{"formula": "La2Ir2AsPO2", "sg": "P4mm", "xc": "DFT (r2SCAN)", "states at the Fermi level per eV per atom of its element (La 5d)": 0.16, "states at the Fermi level per eV per atom of its element (La 4f)": 0.072, "states at the Fermi level per eV per atom of its element (Ir 5d)": 0.33, "states at the Fermi level per eV per atom of its element (As 4s)": 0.010, "states at the Fermi level per eV per atom of its element (As 4p)": 0.39, "states at the Fermi level per eV per atom of its element (P 3p)": 0.27}
{"formula": "gadolinium aluminum germanide (Gd2Al3Ge4)", "sg": "Cmce", "xc": "DFT (r2SCAN)", "states at the Fermi level per eV per atom of its element (Gd 5d)": 0.39, "states at the Fermi level per eV per atom of its element (Gd 4f)": 0.057, "states at the Fermi level per eV per atom of its element (Al 3p)": 0.11, "states at the Fermi level per eV per atom of its element (Ge 4s)": 0.037, "states at the Fermi level per eV per atom of its element (Ge 4p)": 0.15}
{"formula": "lanthanum cobalt rhodium arsenide (LaCoRhAs2)", "sg": "P4/nmm", "xc": "DFT (r2SCAN)", "states at the Fermi level per eV per atom of its element (La 5d)": 0.39, "states at the Fermi level per eV per atom of its element (La 4f)": 0.084, "states at the Fermi level per eV per atom of its element (Co 3d)": 0.50, "states at the Fermi level per eV per atom of its element (Rh 4d)": 0.77, "states at the Fermi level per eV per atom of its element (As 4s)": 0.020, "states at the Fermi level per eV per atom of its element (As 4p)": 0.23}
{"formula": "LaRuGa2", "sg": "P21/m", "xc": "DFT (r2SCAN)", "states at the Fermi level per eV per atom of its element (La 5d)": 0.28, "states at the Fermi level per eV per atom of its element (La 4f)": 0.073, "states at the Fermi level per eV per atom of its element (Ru 4d)": 0.61, "states at the Fermi level per eV per atom of its element (Ga 4s)": 0.026, "states at the Fermi level per eV per atom of its element (Ga 4p)": 0.24}
{"formula": "Ir2SnSi", "sg": "Pmmn", "xc": "DFT (r2SCAN)", "states at the Fermi level per eV per atom of its element (Ir 5d)": 0.25, "states at the Fermi level per eV per atom of its element (Sn 5s)": 0.038, "states at the Fermi level per eV per atom of its element (Sn 5p)": 0.18, "states at the Fermi level per eV per atom of its element (Si 3p)": 0.13}
{"formula": "tantalum platinum boride (TaPtB)", "sg": "Cmcm", "xc": "DFT (r2SCAN)", "states at the Fermi level per eV per atom of its element (Ta 5d)": 0.47, "states at the Fermi level per eV per atom of its element (Pt 5d)": 0.24, "states at the Fermi level per eV per atom of its element (B 2p)": 0.066}
{"formula": "Ni-Ir-Ga compound Ni5Ir4Ga4", "sg": "I4/m", "xc": "DFT (r2SCAN)", "states at the Fermi level per eV per atom of its element (Ni 3d)": 0.80, "states at the Fermi level per eV per atom of its element (Ir 5d)": 0.70, "states at the Fermi level per eV per atom of its element (Ga 4s)": 0.035, "states at the Fermi level per eV per atom of its element (Ga 4p)": 0.13}
{"formula": "TiNbPd2", "sg": "P4/mmm", "xc": "DFT (r2SCAN)", "states at the Fermi level per eV per atom of its element (Ti 3d)": 1.35, "states at the Fermi level per eV per atom of its element (Nb 4d)": 1.62, "states at the Fermi level per eV per atom of its element (Pd 4d)": 0.35}
{"formula": "Y-Hf-Au compound YHfAu4", "sg": "P4/mmm", "xc": "DFT (r2SCAN)", "states at the Fermi level per eV per atom of its element (Y 4d)": 0.26, "states at the Fermi level per eV per atom of its element (Hf 5d)": 0.61, "states at the Fermi level per eV per atom of its element (Au 5d)": 0.033}
{"formula": "titanium platinum aluminum carbide (Ti3PtAl2C)", "sg": "Fd-3m", "xc": "DFT (r2SCAN)", "states at the Fermi level per eV per atom of its element (Ti 3d)": 1.38, "states at the Fermi level per eV per atom of its element (Pt 5d)": 0.28, "states at the Fermi level per eV per atom of its element (Al 3p)": 0.49, "states at the Fermi level per eV per atom of its element (C 2p)": 0.059}
{"formula": "Cu-Ag compound Cu3Ag", "sg": "P4/mmm", "xc": "DFT (r2SCAN)", "states at the Fermi level per eV per atom of its element (Cu 3d)": 0.092, "states at the Fermi level per eV per atom of its element (Ag 4d)": 0.050}
{"formula": "CaBePu2N4", "sg": "Cmcm", "xc": "DFT (r2SCAN)", "states at the Fermi level per eV per atom of its element (Ca 3d)": 0.021, "states at the Fermi level per eV per atom of its element (Pu 6d)": 0.051, "states at the Fermi level per eV per atom of its element (Pu 5f)": 0.43, "states at the Fermi level per eV per atom of its element (N 2p)": 0.024}
{"formula": "rhodium zinc arsenide (Rh4Zn3As)", "sg": "P4/mmm", "xc": "DFT (r2SCAN)", "states at the Fermi level per eV per atom of its element (Rh 4d)": 0.36, "states at the Fermi level per eV per atom of its element (Zn 3d)": 0.008, "states at the Fermi level per eV per atom of its element (As 4s)": 0.088, "states at the Fermi level per eV per atom of its element (As 4p)": 0.14}
{"formula": "Zr-V-Zn compound Zr3VZn8", "sg": "R3m", "xc": "DFT (r2SCAN)", "states at the Fermi level per eV per atom of its element (Zr 4d)": 0.74, "states at the Fermi level per eV per atom of its element (V 3d)": 0.49, "states at the Fermi level per eV per atom of its element (Zn 3d)": 0.010}
{"formula": "Y-Ag-In compound Y2AgIn2", "sg": "Amm2", "xc": "DFT (r2SCAN)", "states at the Fermi level per eV per atom of its element (Y 4d)": 1.18, "states at the Fermi level per eV per atom of its element (Ag 4d)": 0.059, "states at the Fermi level per eV per atom of its element (In 5s)": 0.026, "states at the Fermi level per eV per atom of its element (In 5p)": 0.37}
{"formula": "Ti3MnCo2", "sg": "P4/mmm", "xc": "DFT (r2SCAN)", "states at the Fermi level per eV per atom of its element (Ti 3d)": 0.43, "states at the Fermi level per eV per atom of its element (Mn 3d)": 0.34, "states at the Fermi level per eV per atom of its element (Co 3d)": 0.21}
{"formula": "Sc-Mn-Ga compound ScMnGa2", "sg": "Cmcm", "xc": "DFT (r2SCAN)", "states at the Fermi level per eV per atom of its element (Sc 3d)": 0.69, "states at the Fermi level per eV per atom of its element (Mn 3d)": 0.72, "states at the Fermi level per eV per atom of its element (Ga 4s)": 0.019, "states at the Fermi level per eV per atom of its element (Ga 4p)": 0.22}
{"formula": "Ba2AlSbAs", "sg": "P21/m", "xc": "r²SCAN+rVV10", "states at the Fermi level per eV per atom of its element (Ba 5d)": 0.45, "states at the Fermi level per eV per atom of its element (Al 3p)": 0.43, "states at the Fermi level per eV per atom of its element (Sb 5s)": 0.050, "states at the Fermi level per eV per atom of its element (Sb 5p)": 0.15, "states at the Fermi level per eV per atom of its element (As 4s)": 0.004, "states at the Fermi level per eV per atom of its element (As 4p)": 0.11}
{"formula": "Zr-Ni-Al compound Zr2NiAl3", "sg": "P6_3/mmc", "xc": "DFT (r2SCAN)", "states at the Fermi level per eV per atom of its element (Zr 4d)": 1.05, "states at the Fermi level per eV per atom of its element (Ni 3d)": 0.64, "states at the Fermi level per eV per atom of its element (Al 3p)": 0.18}
{"formula": "YbZn2Sb2", "sg": "P-3m1", "xc": "r²SCAN+rVV10", "states at the Fermi level per eV per atom of its element (Yb 5d)": 0.12, "states at the Fermi level per eV per atom of its element (Yb 4f)": 0.64, "states at the Fermi level per eV per atom of its element (Zn 3d)": 0.004, "states at the Fermi level per eV per atom of its element (Sb 5s)": 0.006, "states at the Fermi level per eV per atom of its element (Sb 5p)": 0.11}
{"formula": "Pd-Ag-Bi compound Pd3AgBi", "sg": "P2_1/m", "xc": "DFT (r2SCAN)", "states at the Fermi level per eV per atom of its element (Pd 4d)": 0.34, "states at the Fermi level per eV per atom of its element (Ag 4d)": 0.053, "states at the Fermi level per eV per atom of its element (Bi 6s)": 0.095, "states at the Fermi level per eV per atom of its element (Bi 6p)": 0.50}
{"formula": "HoAgSn", "sg": "P63mc", "xc": "DFT (r2SCAN)", "states at the Fermi level per eV per atom of its element (Ho 5d)": 0.23, "states at the Fermi level per eV per atom of its element (Ag 4d)": 0.025, "states at the Fermi level per eV per atom of its element (Sn 5s)": 0.003, "states at the Fermi level per eV per atom of its element (Sn 5p)": 0.076}
{"formula": "MgMn10N8", "sg": "C2/m", "xc": "DFT (r2SCAN)", "states at the Fermi level per eV per atom of its element (Mn 3d)": 0.46, "states at the Fermi level per eV per atom of its element (N 2p)": 0.15}
{"formula": "Zr6P2N", "sg": "C2/m", "xc": "DFT (r2SCAN)", "states at the Fermi level per eV per atom of its element (Zr 4d)": 0.71, "states at the Fermi level per eV per atom of its element (P 3p)": 0.058, "states at the Fermi level per eV per atom of its element (N 2p)": 0.062}
{"formula": "hafnium manganese germanide (HfMn4Ge6)", "sg": "Fmm2", "xc": "DFT (r2SCAN)", "states at the Fermi level per eV per atom of its element (Hf 5d)": 0.65, "states at the Fermi level per eV per atom of its element (Mn 3d)": 0.90, "states at the Fermi level per eV per atom of its element (Ge 4s)": 0.029, "states at the Fermi level per eV per atom of its element (Ge 4p)": 0.26}
{"formula": "EuGe2VO7", "sg": "C2", "xc": "r²SCAN+U", "states at the Fermi level per eV per atom of its element (Eu 5d)": 0.016, "states at the Fermi level per eV per atom of its element (Eu 4f)": 1.86, "states at the Fermi level per eV per atom of its element (Ge 4s)": 0.003, "states at the Fermi level per eV per atom of its element (Ge 4p)": 0.008, "states at the Fermi level per eV per atom of its element (V 3d)": 0.88, "states at the Fermi level per eV per atom of its element (O 2p)": 0.050}
{"formula": "Mn-Pd-Cu compound MnPdCu14", "sg": "Amm2", "xc": "DFT (r2SCAN)", "states at the Fermi level per eV per atom of its element (Mn 3d)": 0.27, "states at the Fermi level per eV per atom of its element (Pd 4d)": 0.15, "states at the Fermi level per eV per atom of its element (Cu 3d)": 0.089}
{"formula": "CaSc5Pt6", "sg": "Cmmm", "xc": "DFT (r2SCAN)", "states at the Fermi level per eV per atom of its element (Ca 3d)": 0.23, "states at the Fermi level per eV per atom of its element (Sc 3d)": 0.53, "states at the Fermi level per eV per atom of its element (Pt 5d)": 0.21}
{"formula": "Zr-Co compound Zr5Co2", "sg": "C2/c", "xc": "DFT (r2SCAN)", "states at the Fermi level per eV per atom of its element (Zr 4d)": 0.72, "states at the Fermi level per eV per atom of its element (Co 3d)": 0.47}
{"formula": "rhodium germanide (Rh5Ge7)", "sg": "I4mm", "xc": "DFT (r2SCAN)", "states at the Fermi level per eV per atom of its element (Rh 4d)": 0.46, "states at the Fermi level per eV per atom of its element (Ge 4s)": 0.084, "states at the Fermi level per eV per atom of its element (Ge 4p)": 0.30}
{"formula": "Ru-Pd-Al compound Ru4PdAl5", "sg": "P4/mmm", "xc": "DFT (r2SCAN)", "states at the Fermi level per eV per atom of its element (Ru 4d)": 1.21, "states at the Fermi level per eV per atom of its element (Pd 4d)": 0.17, "states at the Fermi level per eV per atom of its element (Al 3p)": 0.16}
{"formula": "Mg-Ti-Ga compound MgTi5Ga3", "sg": "P6_3/mcm", "xc": "DFT (r2SCAN)", "states at the Fermi level per eV per atom of its element (Ti 3d)": 1.16, "states at the Fermi level per eV per atom of its element (Ga 4s)": 0.009, "states at the Fermi level per eV per atom of its element (Ga 4p)": 0.13}